Computed values

Ti2HfC3 (I4/mmm, No. 139) by DFT (r2SCAN) (remark: doubtful) -> free-carrier plasma energy in the c direction 3.505 eV
TaAl3 (I4/mmm), on the lattice of HfAl3 by DFT (r2SCAN) (remark: doubtful) -> free-carrier plasma energy in the c direction 2.119 eV